{"formula": "amorphous Al2O3", "case": "B on Al's site", "xc": "HSE06", "remark": "this method missed its lab check; a learned potential made the glass; only 3 of 6 sites gave a value", "standard deviation of the vertical +1 → 0 trap level above the valence band edge, taken over sites [eV]": 0.13, "standard deviation of the vertical -1 → 0 trap level above the valence band edge, taken over sites [eV]": 0.49}